Compound & Space group & Case & Method & Remark & Result \\
\hline
rhombohedral NbAgN$_2$ & R$\bar{3}$m & - & r²SCAN+rVV10 & - & density 7.12 g cm⁻³; energy above the lowest-energy combination of other phases 237 meV atom⁻¹; atomisation energy per atom 5.41 eV atom⁻¹ \\
hexagonal SnZnCa & P6$_3$/mmc & - & rev-vdW-DF2 & - & density 5.13 g cm⁻³; energy above the lowest-energy combination of other phases 39 meV atom⁻¹; electronic density of states at the Fermi level N(E$_F$) 0.20 per eV per atom \\
CaCd2Sb2 & P-3m1 & - & r²SCAN & - & density 5.84 g cm⁻³; energy above the lowest-energy combination of other phases -61 meV atom⁻¹; atomisation energy per atom 2.45 eV atom⁻¹ \\
trigonal Mn$_7$Ti$_5$ & P$\bar{3}$m1 & - & r²SCAN & - & density 6.02 g cm⁻³; atomisation energy per atom 3.93 eV atom⁻¹; electronic density of states at the Fermi level N(E$_F$) 0.65 per eV per atom \\
GaSb3O6 & P-1 & - & r²SCAN+rVV10 & - & density 5.51 g cm⁻³; energy above the lowest-energy combination of other phases 18 meV atom⁻¹; atomisation energy per atom 4.46 eV atom⁻¹ \\
CsCrV2O7 & No. 13 & - & r²SCAN & - & density 4.53 g cm⁻³; energy above the lowest-energy combination of other phases 15 meV atom⁻¹; atomisation energy per atom 5.55 eV atom⁻¹ \\
orthorhombic ZnLiFrTeSe & C222$_1$ & - & r²SCAN & - & density 5.584 g cm⁻³; mean nearest-neighbor separation 2.843 angstrom; unit-cell edge length a 6.213 angstrom; b-axis lattice constant 15.57 angstrom; cell length c 6.172 angstrom; average Zn-site bond length (8 nearest neighbors) 2.865 angstrom \\
monoclinic NbMnLaSrO$_6$ & P2$_1$ & - & r²SCAN & - & density 5.93 g cm⁻³; energy above the lowest-energy combination of other phases -25 meV atom⁻¹; atomisation energy per atom 6.35 eV atom⁻¹ \\
monoclinic In$_5$Cu$_2$Zr$_4$ & P2/m & - & r²SCAN & - & density 7.87 g cm⁻³; energy above the lowest-energy combination of other phases 35 meV atom⁻¹; atomisation energy per atom 4.21 eV atom⁻¹; electronic density of states at the Fermi level N(E$_F$) 0.68 per eV per atom \\
amorphous Si$_{0.59}$B$_{0.41}$O$_{1.79}$ & - & - & r²SCAN+rVV10 & a learned potential made the glass & density 2.074 g cm⁻³; elastic modulus 43.288 GPa; cation coordination number (mean) 3.584; average nearest-neighbor bond length 1.533 angstrom; energy of formation -2.795 eV atom⁻¹ \\
tetragonal LiRbS & P4/nmm & - & r²SCAN & - & density 2.92 g cm⁻³; energy above the lowest-energy combination of other phases -28 meV atom⁻¹; atomisation energy per atom 3.14 eV atom⁻¹ \\
amorphous Se$_{0.88}$P$_{0.12}$ & - & - & r²SCAN+rVV10 & a learned potential made the glass & density 4.00 g cm⁻³ \\
tetragonal Ag$_4$LiF$_5$ & I4 & ISPIN = 1 & r²SCAN & - & density 6.93 g cm⁻³; atomisation energy per atom 3.29 eV atom⁻¹ \\
monoclinic AlCo$_{16}$Ca$_3$O$_{32}$ & C2 & - & r²SCAN+U & - & density 4.63 g cm⁻³; energy above the lowest-energy combination of other phases 94 meV atom⁻¹ \\
trigonal SnZrSe$_2$Te$_2$ & P$\bar{3}$m1 & - & r²SCAN+rVV10 & - & density 5.933 g cm⁻³; mean nearest-neighbor separation 2.788 angstrom; unit-cell edge length a 3.934 angstrom; cell length c 26.03 angstrom; average Sn-site bond length (6 nearest neighbors) 2.831 angstrom \\
monoclinic Mo$_4$YN$_5$ & P2/c & - & r²SCAN & - & density 7.40 g cm⁻³; energy above the lowest-energy combination of other phases 115 meV atom⁻¹; atomisation energy per atom 5.80 eV atom⁻¹; electronic density of states at the Fermi level N(E$_F$) 0.25 per eV per atom \\
monoclinic AuBa$_6$As$_2$ & C2/m & - & r²SCAN+rVV10 & - & density 4.37 g cm⁻³ \\
amorphous Se$_{0.51}$Te$_{0.4}$As$_{0.09}$ & - & - & r²SCAN+rVV10 & a learned potential made the glass & density 5.00 g cm⁻³ \\
Ag2Se3 & Fdd2 & - & GGA-PBEsol & - & density 6.286 g cm⁻³; mean nearest-neighbor separation 2.495 angstrom; unit-cell edge length a 12.48 angstrom; b-axis lattice constant 17.82 angstrom; cell length c 4.303 angstrom; mean distance between the Se site and its first-shell neighbors 2.439 angstrom \\
orthorhombic Mn$_2$ZnSiS$_5$ & C222$_1$ & - & r²SCAN+rVV10 & - & density 3.18 g cm⁻³; energy above the lowest-energy combination of other phases 28 meV atom⁻¹; atomisation energy per atom 4.15 eV atom⁻¹ \\
tetragonal Ag$_5$PO$_4$ & I$\bar{4}$ & - & r²SCAN+rVV10 & - & density 7.40 g cm⁻³; energy above the lowest-energy combination of other phases 158 meV atom⁻¹; atomisation energy per atom 3.92 eV atom⁻¹; electronic density of states at the Fermi level N(E$_F$) 0.04 per eV per atom \\
Cu3AlAs2 & Cm & - & r²SCAN+rVV10 & - & density 6.19 g cm⁻³; energy above the lowest-energy combination of other phases 36 meV atom⁻¹; atomisation energy per atom 3.88 eV atom⁻¹; electronic density of states at the Fermi level N(E$_F$) 0.23 per eV per atom \\
monoclinic In$_3$AgCs$_2$Te$_6$ & C2/c & - & r²SCAN+rVV10 & - & density 5.17 g cm⁻³; energy above the lowest-energy combination of other phases -2 meV atom⁻¹; atomisation energy per atom 3.03 eV atom⁻¹ \\
trigonal Sc$_2$CF$_2$ & P$\bar{3}$m1 & - & r²SCAN & - & density 3.700 g cm⁻³; mean nearest-neighbor separation 2.213 angstrom; unit-cell edge length a 3.291 angstrom; average Sc-site bond length (7 nearest neighbors) 2.357 angstrom \\